DFT results

Within LDA, Xe (space group Im$\bar{3}$m) is found to have a conventional cell volume (2 atoms) of 100.8 Å³.
potassium cerium cadmium chloride (KCeCdCl$_{6}$) (space group P$\bar{3}$1c) was studied in r2SCAN+U, where its conventional cell volume (Z = 2) equals 576.4 Å³ and its volume per atom equals 32.02 Å³.
Within MACE-MPA-0 (machine-learned potential), zinc cadmium sulfide (Zn$_{2}$CdS$_{3}$) (space group Cmc2$_{1}$) is found to have a conventional cell volume (24 atoms) of 528.4 Å³.
Within r2SCAN+rVV10, potassium sodium aluminum arsenide (K$_{2}$NaAlAs$_{2}$) (space group Ibam) is found to have a conventional cell volume (24 atoms) of 638.4 Å³.
platinum nickel palladium silicide (Pt$_{4}$NiPd$_{3}$Si$_{4}$) (space group I$\bar{4}$2m) was studied in r2SCAN, where its conventional cell volume (Z = 2) equals 338.7 Å³ and its volume per atom equals 14.11 Å³.
Within r2SCAN, RhGeO$_{4}$ (space group I4$_{1}$md) is found to have a conventional cell volume (Z = 4) of 237.1 Å³.
Within AM05, the Ba-Mg-Pd-Cd compound BaMgPd$_{2}$Cd$_{2}$ (space group P$\bar{3}$m1) is found to have a conventional cell volume (6 atoms) of 141.7 Å³.
HfTi5Ge4 (space group P4/m) was studied in PET-OMat-S (machine-learned potential), where its conventional cell volume equals 166.8 Å³ and its number of atoms in the cell equals 10.
Within SCAN, the Sc-Ni-Ga-Al compound Sc$_{3}$NiGa$_{2}$Al$_{3}$ (space group P$\bar{6}$2m) is found to have a conventional cell volume (9 atoms) of 151.7 Å³ and a volume per atom of 16.85 Å³.
titanium germanide (TiGe$_{2}$) (space group P6$_{2}$22) was studied in LDA, where its conventional cell volume (9 atoms) equals 135.6 Å³ and its volume per atom equals 15.07 Å³.
Within r2SCAN, elpasolite Cs$_{2}$KEuF$_{6}$ is found to have a conventional cell volume (40 atoms) of 866.0 Å³.
Within r2SCAN+D3(BJ), Zr$_{3}$TaSe$_{7}$Te (space group Cm) is found to have a conventional cell volume of 608.0 Å³, a number of atoms in the cell of 24 and a volume per atom of 25.33 Å³.
Within rVV10, In2SnSi3O11 (space group P1) is found to have a conventional cell volume of 246.8 Å³, a number of atoms in the cell of 17 and a volume per atom of 14.52 Å³.
Within rVV10, TaSn2Se6 (space group C2/m) is found to have a conventional cell volume (18 atoms) of 482.9 Å³.
Within PBE, Zn$_{5}$Se$_{2}$Te$_{3}$ (space group R3m) is found to have a conventional cell volume (hexagonal axes) of 822.1 Å³ and a number of atoms in the cell of 30.
the La-Au-Al compound LaAuAl$_{5}$ (space group P4/mmm) was studied in PET-OMAD-S (machine-learned potential), where its conventional cell volume equals 136.6 Å³ and its number of formula units Z equals 1.